Calculated properties

## TiSn2S3Se3 (P3m1)
HSE06+D3(BJ) results
unit-cell volume (Z = 1): 197.4 Å³